Compound	Symmetry	Theory	Result
UY2Rb3Te6	C2/m	r2SCAN+rVV10	electron effective mass along a 0.41 m_0; m$_{e}$*[010] 0.41 m_0; effective mass of electrons along the ab-plane normal 0.72 m_0
CsAgCdBr$_{4}$	P2$_{1}$/m, no. 11	r2SCAN+rVV10	m$_{e}$*[010] 0.35 m_0; electron m* at 19° relative to the a–b plane normal 0.36 m_0; electron effective mass at 19° from the a axis 0.42 m_0
C12H22CdN4O14	P-1	r2SCAN+rVV10	electron effective mass at 22° from the a axis 9.1 m_0; effective mass of electrons at an angle of 10° to [1$\bar{1}$1] 27 m_0; effective mass of electrons at an angle of 20° to [1$\bar{1}$$\bar{1}$] 42 m_0
AgCu(BF$_{4}$)$_{2}$	P$\bar{3}$m1, no. 164	DFT-r2SCAN	conduction-band effective mass parallel to the ab plane 0.69 m_0; electron effective mass along [001] 0.71 m_0
Ca$_{2}$ZrF$_{8}$	I$\bar{4}$2m, no. 121	DFT-r2SCAN	conduction-band effective mass parallel to the ab plane 13 m_0; electron effective mass along [001] 8.3 m_0
BaHg(SeO$_{3}$)$_{2}$	R$\bar{3}$, no. 148	DFT-r2SCAN	conduction-band effective mass parallel to the ab plane 0.99 m_0; electron effective mass along [001] 3.3 m_0
NiSnO$_{3}$ (nickel stannate)	R$\bar{3}$, no. 148	r2SCAN+U	conduction-band effective mass parallel to the ab plane 0.28 m_0; electron effective mass along [001] 0.29 m_0
K$_{2}$C$_{2}$ (potassium carbide)	I4$_{1}$/acd, no. 142	DFT-r2SCAN	conduction-band effective mass parallel to the ab plane 0.95 m_0; electron effective mass along [001] 3.3 m_0
BiFeO$_{4}$	I4$_{1}$md, no. 109	r2SCAN+U	conduction-band effective mass parallel to the ab plane 0.26 m_0; electron effective mass along [001] 0.21 m_0
K$_{3}$LaPu$_{2}$S$_{6}$	C2/m, no. 12	r2SCAN+rVV10	electron effective mass along a 7.2 m_0; m$_{e}$*[010] 8.2 m_0
Ba$_{2}$MnP$_{2}$	Ibam, no. 72	r2SCAN+rVV10	electron effective mass along [001] 0.25 m_0; m$_{e}$*[010] 0.81 m_0; electron effective mass along a 0.81 m_0
Eu$_{2}$(CN$_{2}$)F$_{2}$	P$\bar{3}$m1, no. 164	DFT-r2SCAN	conduction-band effective mass parallel to the ab plane 0.81 m_0; electron effective mass along [001] 1.4 m_0
C$_{10}$H$_{10}$BrF$_{6}$N$_{2}$P	P2$_{1}$/c, no. 14	r2SCAN+rVV10	electron effective mass at 20° from the a axis 1.4 m_0; effective mass of electrons at an angle of 14° to [101] 2.4 m_0; m$_{e}$*[010] 2.6 m_0
RbCuRuF$_{6}$	C2/c, no. 15	DFT-r2SCAN	electron effective mass along [001] 9.2 m_0
Rb$_{2}$HgNp$_{3}$O$_{12}$	C2/m, no. 12	DFT-r2SCAN	m$_{e}$*[010] 22 m_0
Si(SO4)2	C2/m	r2SCAN+rVV10	electron effective mass in a direction tilted 21 degrees from the c axis 0.48 m_0; m$_{e}$* along [101] 0.78 m_0; m$_{e}$*[010] 0.99 m_0
Na$_{2}$BaSnS$_{4}$	I$\bar{4}$2m, no. 121	r2SCAN+rVV10	conduction-band effective mass parallel to the ab plane 0.44 m_0; electron effective mass along [001] 0.47 m_0
InSb3Te6	P21/m	r2SCAN+rVV10	m$_{e}$*[010] 0.083 m_0; electron effective mass in a direction tilted 4 degrees from the c axis 0.23 m_0; m$_{n}$* at 4° to the bc-plane normal 1.6 m_0
Ge$_{3}$SCl$_{4}$	Cc, no. 9	r2SCAN+rVV10	m$_{e}$*[010] 1.5 m_0; m$_{n}$* at 10° to the bc-plane normal 1.7 m_0; electron effective mass in a direction tilted 10 degrees from the c axis 2.5 m_0
K$_{4}$Au$_{2}$SbP	Amm2, no. 38	r2SCAN+rVV10	electron effective mass along a 0.17 m_0; m$_{e}$*[010] 0.66 m_0; electron effective mass along [001] 0.77 m_0
Ag(HF2)F2	Cmcm	r2SCAN+rVV10	electron effective mass along a 0.97 m_0; electron effective mass along [001] 45 m_0
Cs2NaRhBr6	P-3m1	r2SCAN+rVV10	conduction-band effective mass parallel to the ab plane 0.89 m_0; electron effective mass along [001] 28 m_0
Pb$_{2}$NiPuO$_{8}$	Cmmm, no. 65	r2SCAN+U	electron effective mass along [001] 11 m_0; m$_{e}$*[010] 29 m_0; electron effective mass along a 35 m_0
K$_{3}$La$_{3}$HfS$_{8}$	R$\bar{3}$m, no. 166	r2SCAN+rVV10	conduction-band effective mass parallel to the ab plane 0.55 m_0; electron effective mass along [001] 2.1 m_0
Na$_{2}$CuInF$_{8}$	P$\bar{1}$, no. 2	DFT-r2SCAN	effective mass of electrons at an angle of 3° to [1$\bar{1}$0] 4.8 m_0; effective mass of electrons at an angle of 17° to [11$\bar{1}$] 45 m_0
KGaSiO$_{4}$	P31c, no. 159	DFT-r2SCAN	conduction-band effective mass parallel to the ab plane 0.48 m_0; electron effective mass along [001] 0.51 m_0
Na$_{2}$HgSe$_{2}$	I4/mmm, no. 139	r2SCAN+rVV10	conduction-band effective mass parallel to the ab plane 0.53 m_0; electron effective mass along [001] 0.17 m_0
C$_{20}$H$_{24}$N$_{8}$O$_{6}$S$_{6}$	P$\bar{1}$, no. 2	r2SCAN+rVV10	m$_{e}$*[010] 2.3 m_0
Rb$_{4}$Sn$_{3}$Cl$_{10}$	I4/mmm, no. 139	r2SCAN+rVV10	conduction-band effective mass parallel to the ab plane 0.22 m_0; electron effective mass along [001] 24 m_0
Pt$_{2}$In$_{14}$Ga$_{3}$O$_{8}$F$_{15}$	R$\bar{3}$, no. 148	DFT-r2SCAN	conduction-band effective mass parallel to the ab plane 0.43 m_0; electron effective mass along [001] 1.8 m_0
K5Y2Si4O13F	P21/m	DFT-r2SCAN	m$_{n}$* at 14° to the bc-plane normal 0.52 m_0; m$_{e}$*[010] 0.55 m_0; electron effective mass in a direction tilted 14 degrees from the c axis 0.59 m_0
InRuSbO6	P42nm	DFT-r2SCAN	conduction-band effective mass parallel to the ab plane 2.8 m_0; electron effective mass along [001] 33 m_0